Simulation summary

## AlInCu (P4/nmm)
r²SCAN results
interband part of Im ε(ω) at a photon energy of 3 eV: 13
interband part of Im ε(ω) at a photon energy of 5 eV: 4.3